Computed values

Q: What does r²SCAN+SOC give for AuCuZn2 (space group No. 59) ((001) biaxial strain, ε = -0.8%)?
A: The electronic density of states near the Fermi level (within about 0.2 eV) is 0.281 states/eV per atom.

Task: estimate the r²SCAN+rVV10 result for Yb(H2PO2)3 (space group C2/m).
Answer: density-of-states mass of conduction electrons 18 m₀, N_C (300 K) 1.9e+21 per cm³, energy of the next same-spin conduction band above the lowest conduction band 0.13 eV, energy of the opposite-spin conduction band minimum above the CBM 4.18 eV, m*_DOS,h 14 m₀ and hole effective density of states (Nv) at 300 K 1.3e+21 per cm³

Q: What does r²SCAN+rVV10 give for Sr3Ge2Se7 (space group P21/c)?
A: The bulk elastic modulus is 35 GPa.

Task: estimate the SevenNet-l3i5 (machine-learned potential) result for the (010) surface of SrCuMnSe3 (space group P21/m) (3.9 Å film).
Answer: specific surface energy 0.23 J m⁻²

Task: estimate the r²SCAN+rVV10 result for rhombohedral Pd20Te7(01-12)/orthorhombic PbZrO3(100) (remark: this method failed a lab check: work of separation).
Answer: work of separation W_sep 0.961 J m⁻²

Q: What does r²SCAN with HSE06 band edges give for a native Ti interstitial (Ti_i) in Li2Ti6O13 (lithium hexatitanate) (space group No. 12) (remark: further charges may be stable)?
A: The transition level ε(+2/+3) measured from the VBM is 3.51 eV and the transition level ε(+2/+3) measured down from the CBM is 1.12 eV.

Task: estimate the DFT (r2SCAN) result for Ca2ScPt4Ga3 (space group P-4m2).
Answer: mean atomic volume 19.2 Å3/atom

Q: What does PET-OMat-S (machine-learned potential) give for Al5PAs2Sb2 (space group No. 44)?
A: The Debye temperature derived from elastic moduli is 344.4 K.

Q: What does DFT (r2SCAN) give for Mg2ZnWO6 (space group No. 146)?
A: The mean atoms-in-molecules (AIM) basin volume for Mg is 4.6 Å³, the mean atoms-in-molecules (AIM) basin volume for Zn is 9.8 Å³, the mean atoms-in-molecules (AIM) basin volume for W is 8.7 Å³ and the mean atoms-in-molecules (AIM) basin volume for O is 13.2 Å³.

Q: What does DFT (r2SCAN) give for LiAgZnF6 (space group P42nm)?
A: The energy above the hull (EAH) is 29 meV atom⁻¹, the energy of cohesion is 3.34 eV atom⁻¹ and the D_calc is 4.62 g cm⁻³.

Q: What does r²SCAN+rVV10 give for BiSn2Te4 (space group No. 43)?
A: The Fermi-level DOS projected onto Bi 6s orbitals (per eV per Bi atom) is 0.036, the Fermi-level DOS projected onto Bi 6p orbitals (per eV per Bi atom) is 0.068, the Fermi-level DOS projected onto Sn 5s orbitals (per eV per Sn atom) is 0.22, the Fermi-level DOS projected onto Sn 5p orbitals (per eV per Sn atom) is 0.075, the Fermi-level DOS projected onto Te 5s orbitals (per eV per Te atom) is 0.008 and the Fermi-level DOS projected onto Te 5p orbitals (per eV per Te atom) is 0.36.

Q: What does RPA give for fluorite-type SrCl2 (space group Fm-3m) (on the r2SCAN+rVV10 structure)?
A: The E_coh is 4.14 eV atom⁻¹.
Experimentally, SrCl2 (Fm-3m) has a cohesive energy of 295.2 kcal/mol.

Task: estimate the hybrid DFT (HSE06) result for Zr2VW3 (space group No. 123).
Answer: formation energy from the elements 0.27 eV atom⁻¹

Q: What does DFT (r2SCAN) give for BaMgPd2In4 (space group No. 38)?
A: The interband imaginary permittivity ε″ at 0.5 eV is 47, the interband imaginary permittivity ε″ at 0.75 eV is 50, the interband imaginary permittivity ε″ at 1 eV is 44, the interband imaginary permittivity ε″ at 1.25 eV is 37, the interband imaginary permittivity ε″ at 1.5 eV is 29 and the interband imaginary permittivity ε″ at 2 eV is 19.

Q: What does DFT (r2SCAN) give for Sr2TaNb4O9 (space group No. 123)?
A: The electric field gradient V_zz at Sr is -0.17 ×10²¹ V/m², the asymmetry parameter of the electric field gradient at Sr is 0.00, the unsigned quadrupole coupling constant (QCC) of Sr is 1.23 MHz, the highest NQR transition frequency for Sr is 0.205 MHz, the electric field gradient V_zz at Ta is -38.4 ×10²¹ V/m² and the asymmetry parameter of the electric field gradient at Ta is 0.00.

Task: estimate the r²SCAN+rVV10 result for Rh(001) on GaN(11−20) (wurtzite structure) (remark: this method failed its lab check).
Answer: work of separation W_sep 2.60 J m⁻², interfacial work of adhesion (bounded above by 2γ of the metal) 2.60 J m⁻² and contact angle θ 99 deg

Q: What does DFT (r2SCAN) give for Mg2Rh5GaB2 (space group No. 127)?
A: The unsigned quadrupole coupling constant (QCC) of Ga is 15.3 MHz, the highest NQR transition frequency for Ga is 7.66 MHz, the electric field gradient V_zz at B is 0.33 ×10²¹ V/m², the asymmetry parameter of the electric field gradient at B is 0.05, the unsigned quadrupole coupling constant (QCC) of B is 0.328 MHz and the highest NQR transition frequency for B is 0.164 MHz.

Q: What does DFT (r2SCAN) give for MnFe2Se4 (space group No. 12)?
A: The mean atomic volume is 21.4 Å3/atom.

Task: estimate the DFT (r2SCAN) result for Ta2Pd (space group I4/mcm).
Answer: unit-cell parameter a 6.398 Å, lattice parameter c 5.084 Å, D_calc 14.95 g cm⁻³, ⟨d_NN⟩ 2.672 Å and average distance from Ta to its 15 nearest neighbors 3.097 Å

Task: estimate the DFT (r2SCAN) result for Nb4SnC2Se (space group No. 187).
Answer: mean Bader charge on niobium atoms 1.39 e, mean Bader charge on tin atoms -0.67 e, mean Bader charge on carbon atoms -1.89 e and mean Bader charge on selenium atoms -1.10 e

Q: What does hybrid DFT (HSE06) give for FeNi7 (space group No. 225) (remark: doubtful: the cell isn't fully relaxed)?
A: The mean atomic volume is 11.1 Å3/atom.

Q: What does MACE-MPA-0+D3(BJ) (machine-learned potential) give for gray selenium (under biaxial strain of +1.6% in the (11-20) plane, other dimensions fixed)?
A: The E_strained − E_unstrained is 2.516 meV atom⁻¹ and the half-trace of the in-plane stress tensor (compression negative) is 0.849 GPa.

Q: What does hybrid DFT (HSE06) give for Na2CuF4 (space group No. 14)?
A: The maximum absolute local magnetic moment on Cu (atomic-sphere integration) is 0.80 μ_B.

Task: estimate the DFT (r2SCAN) result for Ca2BiTaO6 (space group No. 36).
Answer: 6s orbital population per Bi atom (occupied states) 1.7, mean energy of the filled bismuth 6s states measured from the valence band edge -7.94 eV, 6p orbital population per Bi atom (occupied states) 1.4, mean energy of the filled bismuth 6p states measured from the valence band edge -3.14 eV, 5d orbital population per Ta atom (occupied states) 2.6 and mean energy of the filled tantalum 5d states measured from the valence band edge -3.68 eV